Calculated properties

Nd2O2Se (P-3m1, no. 164), +2% biaxial strain parallel to (0001), zero out-of-plane strain by DFT (PBE) => average nearest-neighbor distance ⟨d_NN⟩ 2.476 Å, shortest O–neighbor distance in the first coordination shell 2.317 Å, largest O–ligand distance in the first coordination shell 2.428 Å
face-centered cubic Pd, -3% biaxial strain parallel to (001), zero out-of-plane strain by DFT (PBEsol) => average nearest-neighbor distance ⟨d_NN⟩ 2.659 Å, shortest Pd–neighbor distance in the first coordination shell 2.659 Å, largest Pd–ligand distance in the first coordination shell 2.700 Å
ClTl (Fm-3m, no. 225), in the unit cell of CsCl by DFT (PBEsol) => average nearest-neighbor distance ⟨d_NN⟩ 3.451 Å, mean Tl-site bond distance (CN = 6) 3.451 Å
Ag4AlO6V (F222, no. 22), in the unit cell of Na4AlVO6 by DFT (PBE) => average nearest-neighbor distance ⟨d_NN⟩ 2.015 Å, mean Ag-site bond distance (CN = 6) 2.391 Å
GaAl2N3 (I4/mmm), +3% uniaxial strain along [100], other dimensions held by DFT (PBEsol) => average nearest-neighbor distance ⟨d_NN⟩ 2.036 Å, shortest Ga–neighbor distance in the first coordination shell 2.086 Å, largest Ga–ligand distance in the first coordination shell 2.091 Å
AlHgInO4(11-20) (R3m, no. 160), film 5.0 angstroms in thickness by DFT (PBE) => average nearest-neighbor distance ⟨d_NN⟩ 1.877 Å, distance between the top and bottom atomic planes of the slab 6.049 Å, minimum nearest-neighbour distance 1.713 Å
Ga3Ta (I4/mmm, no. 139), in the unit cell of TaAl3 by DFT (PBEsol) => average nearest-neighbor distance ⟨d_NN⟩ 2.707 Å, mean Ga-site bond distance (CN = 12) 2.810 Å
ZrGa3 (I4/mmm), on the lattice of TiGa3 by DFT (PBEsol) => average nearest-neighbor distance ⟨d_NN⟩ 2.648 Å, mean Zr-site bond distance (CN = 12) 2.793 Å
Al5As6Ga (Pmm2, no. 25), +2% strain along [010], no Poisson relaxation by DFT (PBEsol) => average nearest-neighbor distance ⟨d_NN⟩ 2.468 Å, shortest As–neighbor distance in the first coordination shell 2.467 Å, largest As–ligand distance in the first coordination shell 2.485 Å
N2TaW(11-20) (P3m1, no. 156), film 7.6 angstroms in thickness by DFT (PBEsol) => average nearest-neighbor distance ⟨d_NN⟩ 1.979 Å, distance between the top and bottom atomic planes of the slab 6.622 Å, minimum nearest-neighbour distance 1.911 Å
MoTa (P4/nmm, no. 129), in the unit cell of WMo by DFT (PBEsol) => average nearest-neighbor distance ⟨d_NN⟩ 2.700 Å, mean Ta-site bond distance (CN = 8) 2.743 Å
MoRu (P-3m1, no. 164), in the unit cell of RuIr by DFT (PBEsol) => average nearest-neighbor distance ⟨d_NN⟩ 2.603 Å, mean Mo-site bond distance (CN = 12) 2.712 Å
cubic BN, -3% biaxial strain parallel to (110), zero out-of-plane strain by DFT (PBEsol) => average nearest-neighbor distance ⟨d_NN⟩ 1.519 Å, shortest B–neighbor distance in the first coordination shell 1.519 Å, largest B–ligand distance in the first coordination shell 1.543 Å
cubic KO3Ta, -3.6% biaxial strain parallel to (001), zero out-of-plane strain by r2SCAN meta-GGA => average nearest-neighbor distance ⟨d_NN⟩ 2.100 Å, shortest Ta–neighbor distance in the first coordination shell 1.926 Å, largest Ta–ligand distance in the first coordination shell 1.998 Å
ceria (CeO2), +2% biaxial strain parallel to (001), zero out-of-plane strain by r2SCAN meta-GGA => average nearest-neighbor distance ⟨d_NN⟩ 2.385 Å, shortest O–neighbor distance in the first coordination shell 2.385 Å, largest O–ligand distance in the first coordination shell 2.385 Å
BeSeTeZn (P3m1, no. 156), +1.5% biaxial strain parallel to (0001), zero out-of-plane strain by DFT (PBEsol) => average nearest-neighbor distance ⟨d_NN⟩ 2.352 Å, shortest Be–neighbor distance in the first coordination shell 2.236 Å, largest Be–ligand distance in the first coordination shell 2.465 Å